{"formula": "CdAlF5", "sg": "Immm", "xc": "rSCAN", "remark": "doubtful: it includes the strain energy of another functional's geometry", "E_form [eV atom⁻¹]": -3.29}
{"formula": "Li2HgSiSe3Te", "sg": "Cm", "xc": "GGA-PBEsol", "unit-cell parameter a [Å]": 8.352, "unit-cell parameter b [Å]": 8.176, "cell parameter along the c axis [Å]": 7.105, "ρ [g/cm³]": 5.049, "mean nearest-neighbor separation [Å]": 2.420}